| Formula | Method | Unit cell volume (Z = 4) [Å³] |
|---|---|---|
| orthorhombic LaGaO3 | vdW-DF2 | 260.2 |